crystal; symmetry; functional; one-dimensional r.m.s. amplitude of vibration of manganese atoms at 0 K [Å]; one-dimensional r.m.s. amplitude of vibration of iridium atoms at 0 K [Å]
L10 MnIr; P4/mmm; DFT-r2SCAN; 0.038; 0.027